Simulation summary

Calculations on Na2LiOs2O6 (sodium lithium osmium oxide) (space group R-3, no. 148) with MACE-MPA-0 (machine-learned potential) (remark: doubtful: it relaxed to a cell whose proportions differ from the given one's by over 8%) yield a volume of the unit cell (hexagonal axes, Z = 3) of 391.6 Å³ and a volume per atom of 11.87 Å³.
Calculations on intermetallic Pt2Al (space group Pnma, no. 62) with r2SCAN yield a unit cell volume (Z = 4) of 175.1 Å³ and a volume per atom of 14.59 Å³.
Calculations on Fr2Cs2CuBr3 (francium cesium copper bromide) (space group Cmmm, no. 65) with PET-MAD-S 1.6+D3(BJ) (machine-learned potential) yield a cell volume of 756.3 Å³, a number of formula units Z of 2 and a volume per atom of 47.27 Å³.
Calculations on SiSO (space group I212121) with WC yield a unit-cell volume of 214.1 Å³ and a number of atoms in the cell of 12.
With r2SCAN, we obtain for ScIrPdSn (space group F-43m) a cell volume V (Z = 4) of 273.0 Å³.
Calculations on stannous fluoride (space group C2/m, no. 12) with r2SCAN+rVV10 yield a unit cell volume (Z = 6) of 272.0 Å³.
Calculations on Ti3WRu2 (space group P4/mmm) with PBEsol yield a unit cell volume of 87.59 Å³, a number of atoms in the cell of 6 and a volume per atom of 14.60 Å³.
Calculations on intermetallic La5Pb3 (space group P6_3/mcm, no. 193) with r2SCAN yield a conventional cell volume of 569.3 Å³ and a number of atoms in the cell of 16.
Calculations on LaYOs2Ge2Si4 (space group Amm2) with SevenNet-l3i5 (machine-learned potential) yield a cell volume (Z = 2) of 373.8 Å³.
Calculations on scandium iodide (space group R-3, no. 148) with r2SCAN+rVV10 yield a volume of the conventional unit cell (hexagonal axes) of 909.1 Å³ and a number of atoms in the cell of 24.
Calculations on KFe5Ti5F36 (potassium iron titanium fluoride) (space group P2/m, no. 10) with r2SCAN+U yield a conventional cell volume of 710.6 Å³ and a number of atoms in the cell of 47.
Calculations on InAlS2 (space group Ima2) with HSE06 yield a unit cell volume of 386.1 Å³, a number of atoms in the cell of 16 and a volume per atom of 24.13 Å³.
With r2SCAN, we obtain for Pb2MgF6 (lead magnesium fluoride) (space group Fmm2, no. 42) a conventional cell volume (36 atoms) of 491.0 Å³.
With HSEsol, we obtain for Ta2Nb3Au (space group Cmmm) a volume of the unit cell of 207.7 Å³ and a number of atoms in the cell of 12.
With r2SCAN, we obtain for Chevrel-phase UMo6S8 a cell volume (hexagonal axes) of 823.9 Å³ and a number of atoms in the cell of 45.
With r2SCAN, we obtain for Pt2SnSi (platinum tin silicide) (space group P2_12_12_1, no. 19) a volume of the unit cell (16 atoms) of 289.0 Å³.